rhombohedral LiNiP₃O₉ (space group R3, no. 146) was studied in GGA-PBE, where its magnetic moment equals 2.00 μB/formula unit.
Within r²SCAN, tetragonal MnFe₂Pd (space group P4/mmm, no. 123) is found to have a net magnetic moment of 10.02 μB/formula unit.
Within r2SCAN+rVV10, HfSn2S6 (space group P-3m1) is found to have a magnetic moment of 0.00 μB/formula unit.
Within GGA-PBE, V3S4Se2 (space group P-3m1) (remark: another spin order may be lower) is found to have a net moment of 1.71 μB per formula unit.
Within GGA-PBEsol, monoclinic Mn₃BiI₃ (space group Pm, no. 6) (remark: not the ground state) is found to have a total spin moment of 14.25 μB per formula unit.
monoclinic CrTh₂VS₆ (space group P2₁/m, no. 11) was studied in r²SCAN, where its magnetic moment per formula unit equals 0.00 μB.
Mn3Ga4 (space group R-3m) was studied in GGA-PBEsol (remark: another spin order may be lower), where its total spin moment per formula unit equals 7.31 μB.
Within HSE, orthorhombic WO₃ (space group Aea2, no. 41) is found to have a total spin moment of 0.00 μB per formula unit.
monoclinic Rb₂Cr₃Te₆ (space group C2/m, no. 12) was studied in r²SCAN (remark: the magnetic order is undecided), where its net moment per formula unit equals 8.45 μB.
tetragonal CeIrGe₃ (space group I4mm, no. 107) was studied in HSE (remark: other calculations of this phase find no net moment), where its net moment equals 0.98 μB per formula unit.
Within r²SCAN, monoclinic Li₅AsSe₄ (space group P2₁/m, no. 11) is found to have a total spin moment per formula unit of 0.00 μB.
Within HSE, B2 PuSb (remark: another spin order may be lower) is found to have a net magnetic moment of 5.94 μB/formula unit.
Within r²SCAN, orthorhombic MgAg₅ (space group Cmmm, no. 65) is found to have a net magnetic moment per formula unit of 0.00 μB.
Within GGA-PBEsol, tetragonal Ni₅Ag (space group P4/mmm, no. 123) (remark: another spin order may be lower) is found to have a total magnetic moment of 2.84 μB/formula unit.
orthorhombic Li₂AlB₂ (space group Cmmm, no. 65) was studied in r²SCAN, where its net moment per formula unit equals 0.00 μB.
orthorhombic Li₃EuAl₈ (space group Cmmm, no. 65) was studied in PBE+U, where its magnetic moment equals 0.00 μB per formula unit.
Within r2SCAN+rVV10, monoclinic MnVSe₃F (space group Cm, no. 8) is found to have a net moment per formula unit of 5.00 μB.
Within r²SCAN, rhombohedral Ni₅Al₃Si₅ (space group R3m, no. 160) is found to have a total magnetic moment of 0.00 μB/formula unit.
rhombohedral Bi₂CrInO₆ (space group R3, no. 146) was studied in BLYP (remark: another spin order may be lower), where its magnetic moment per formula unit equals 3.0 μB.
monoclinic Sr₂ZnSiS₅ (space group P2₁/c, no. 14) was studied in r²SCAN, where its magnetic moment equals 0.00 μB per formula unit.
tetragonal Pr₂Zr₂O₅S₂ (space group I4/mmm, no. 139) was studied in HSE (remark: another spin order may be lower), where its net magnetic moment equals 4.00 μB/formula unit.
Within r²SCAN, cubic Nb₂ReIr (space group Fm-3m, no. 225) is found to have a total spin moment per formula unit of 0.00 μB.
Within r2SCAN+rVV10, LaPS4 (space group I41/acd) is found to have a net magnetic moment of 0.00 μB/formula unit.
NaPb2NdTi4O12 (space group Pm) was studied in r²SCAN (remark: 4f moments left out), where its magnetic moment equals 0.00 μB per formula unit.
orthorhombic MgGaAlO₄ (space group Imma, no. 74) was studied in r²SCAN, where its net moment per formula unit equals 0.00 μB.
Within r²SCAN, monoclinic VWSi₂ (space group Pm, no. 6) is found to have a net moment per formula unit of 0.00 μB.
Within r2SCAN+U, orthorhombic CrMo₂F₉ (space group Cmcm, no. 63) is found to have a magnetic moment of 0.00 μB/formula unit.
Within GGA-PBE, tetragonal LaNi₂Ge₂ (space group I4/mmm, no. 139) is found to have a magnetic moment per formula unit of 0.00 μB.
Within r²SCAN, Sr2CoIrO6 (space group Fm-3m) is found to have a net moment per formula unit of 6.0 μB.
HfRh3B (space group Pm-3m) was studied in r2SCAN+rVV10, where its total spin moment equals 0.00 μB/formula unit.
Within r²SCAN, triclinic BaBeSi₂O₆ (space group P1, no. 1) is found to have a magnetic moment of 0.00 μB/formula unit.
Within r²SCAN, orthorhombic MnFe (space group Cmmm, no. 65) (remark: other calculations of this phase find no net moment) is found to have a net magnetic moment per formula unit of 6.53 μB.